[DFT (r2SCAN)] Pd2PuGeSi in I4mm: field gradient Vzz (Pd) = -0.44 ×10²¹ V/m², field gradient's asymmetry (Pd) = 0.88, quadrupole coupling size (Pd) = 7.01 MHz, highest NQR line (Pd) = 1.89 MHz, field gradient Vzz (Ge) = 4.10 ×10²¹ V/m², field gradient's asymmetry (Ge) = 0.32